Computed values

crystal & symmetry & method & remark & result \\
\hline
Ca2IrPd3Si4 & P-4m2, #115 & r2SCAN meta-GGA & - & nearest neighbours (Ir–Si) 2.43 Å; nearest neighbours (Pd–Si) 2.43 Å; nearest neighbours (Ca–Pd) 3.11 Å \\
Li13P4N10Cl3 & Fm-3m, #225 & r2SCAN meta-GGA & - & energy above hull 0.0 meV/atom; cohesive energy 4.01 eV/atom; density 2.30 g/cm³ \\
ordered CuSn0.5Ge0.5Te2 & I-42m, #121 & DFT (PBEsol) & - & density of states within about 0.2 eV of the Fermi level 0.542 states/eV per atom \\
ScGa2 & P6/mmm, #191 & HSE03 & without LO-TO splitting & highest zone-center phonon 233 cm⁻¹ \\